Computed values

Task: estimate the r²SCAN result for ScB6S4 (space group R-3).
Answer: unit cell volume (hexagonal axes) 842.8 Å³ and number of atoms in the cell 66

Task: estimate the r2SCAN+SOC result for LaZnAl2Si (space group I4mm).
Answer: unit cell volume (Z = 2) 193.9 Å³

Task: estimate the vdW-DF2 result for barium indium oxide (Ba2InO4) (space group #139).
Answer: unit-cell volume 258.6 Å³ and number of atoms in the cell 14

Q: What does GGA-PBEsol give for GaBSb2 (space group R3m)?
A: The cell volume V (hexagonal axes, Z = 6) is 550.7 Å³.